DFT results

crystal, symmetry, functional, result, observed
monoclinic Na₂Cr₂TiS₆, C2/m, r2SCAN meta-GGA, energy above hull 0.0 meV/atom; cohesive energy 4.21 eV/atom; density 3.05 g/cm³, -
triclinic C₇H₇ClN₂, P1̄, r2SCAN+rVV10, energy above hull 226 meV/atom; cohesive energy 4.89 eV/atom; density 1.49 g/cm³, -
orthorhombic ordered Cs₀.₅Rb₀.₅C, Pnma, r2SCAN meta-GGA, energy above hull 222 meV/atom; cohesive energy 3.99 eV/atom; density 3.42 g/cm³, -
BeThN2, Cmcm, r2SCAN meta-GGA, energy above hull 21 meV/atom; cohesive energy 6.39 eV/atom; density 9.47 g/cm³; formation energy with spin-orbit coupling -1.559 eV/atom, BeThN2 (hexagonal): density 9.464 g/cm³ (X-ray density)
monoclinic Tl₂CuPa₂S₆, C2/m, r2SCAN+rVV10, energy above hull 88 meV/atom; cohesive energy 4.92 eV/atom; density 6.11 g/cm³; formation energy with spin-orbit coupling -1.177 eV/atom, -
NaIn(IO3)4, P21/c, r2SCAN+rVV10, energy above hull 0.0 meV/atom; cohesive energy 3.20 eV/atom; density 5.21 g/cm³; formation energy with spin-orbit coupling -0.756 eV/atom, -
orthorhombic Ca₃Ti₂O₇, Cmcm, r2SCAN meta-GGA, energy above hull 20 meV/atom; cohesive energy 6.35 eV/atom; density 3.82 g/cm³, Ca3Ti2O7 (Cmc21): density 3.75 g/cm³ (annealed at 1200 C)
triclinic MnSb₂H₄F₁₆, P1̄, r2SCAN+U+rVV10, energy above hull 0.0 meV/atom; density 3.72 g/cm³; formation energy with spin-orbit coupling -2.266 eV/atom, -
K2LiRh3F12, R-3m, r2SCAN meta-GGA, energy above hull 46 meV/atom; cohesive energy 3.92 eV/atom; density 3.88 g/cm³, -
triclinic RaCoP₂O₇, P1̄, r2SCAN+U, energy above hull 0.0 meV/atom; density 5.05 g/cm³; formation energy with spin-orbit coupling -2.619 eV/atom, -
monoclinic KLuBeF₆, P2₁/m, r2SCAN meta-GGA, energy above hull 0.0 meV/atom; cohesive energy 5.44 eV/atom; density 4.90 g/cm³, -
monoclinic SiAsS₃, C2/m, r2SCAN+rVV10, energy above hull 97 meV/atom; cohesive energy 3.84 eV/atom; density 2.97 g/cm³, -
triclinic BaCuZn₂F₈, P1̄, r2SCAN meta-GGA, energy above hull 102 meV/atom; cohesive energy 4.05 eV/atom; density 4.60 g/cm³, -
cubic Cs₂PaCl₆ (cesium hexachloroprotactinate(IV)), Fm3̄m, r2SCAN+rVV10, energy above hull 11 meV/atom; cohesive energy 4.23 eV/atom; density 4.01 g/cm³; formation energy with spin-orbit coupling -2.422 eV/atom, -
trigonal RbNaIrCl₆, P312, r2SCAN+rVV10, energy above hull 82 meV/atom; cohesive energy 3.29 eV/atom; density 3.18 g/cm³; formation energy with spin-orbit coupling -1.373 eV/atom; cohesive energy with spin-orbit coupling 3.20 eV/atom, -
tetragonal Rb₂K₂OAt₂, I4/mmm, r2SCAN+rVV10, energy above hull 0.0 meV/atom; density 4.34 g/cm³; formation energy with spin-orbit coupling -1.350 eV/atom, -